Task: estimate the r2SCAN+rVV10 result for a HfSiO$_{4}$(101)/hexagonal Co(0001) junction (remark: an idealized interface; this method failed its lab check).
Answer: inverse interfacial capacitance density including ionic relaxation 0.1 m²/F and EOT increase with ions allowed to relax 0.0 angstrom

Q: What does r2SCAN give for intermetallic PtCuAgAu in P4mm, No. 99?
A: The per-atom electron population of the occupied Au(5d) states is 9.8 and the barycentre of the filled part of the Au 5d band referenced to the Fermi energy is -4.52 eV.

Task: estimate the r2SCAN result for AgCuGa2Se4 in I-4.
Answer: CBM shift per unit temperature at 300 K excluding lattice expansion -0.07 meV/K, fixed-lattice zero-point renormalisation of the conduction band edge -15 meV and conduction band edge shift at 300 K (fixed lattice) -28 meV

Task: estimate the LDA result for LaPd$_{3}$S$_{4}$ (lanthanum palladium sulfide) in Pm$\bar{3}$n, No. 223.
Answer: dimensionless spin-fluctuation-mediated repulsion μₛ 0.11

Q: What does r2SCAN give for CaCu$_{2}$S$_{2}$ (calcium copper sulfide) in P$\bar{3}$m1, No. 164?
A: The electron-phonon contribution to the band gap temperature coefficient at 300 K (fixed lattice) is -0.09 meV/K, the electron-phonon zero-point renormalization of the band gap (fixed lattice) is -66 meV and the fixed-lattice el-ph ΔE$_{g}$(300 K) including ZPR is -68 meV.

Q: What does HSE06 give for MnAgNa2Br6 in P1, triclinic?
A: The calculated bandgap energy is 0.0 eV.

Q: What does SevenNet-0+D3(BJ) (machine-learned potential) give for LiGaSn$_{2}$O$_{6}$ (lithium gallium tin oxide) in R3, No. 146?
A: The K$_{0}$ is 143 GPa.

Q: What does r2SCAN give for Mn$_{4}$SbSe$_{8}$ in R$\bar{3}$m, No. 166?
A: The barycentre of the filled part of the Se 4p band referenced to the Fermi energy is -3.20 eV.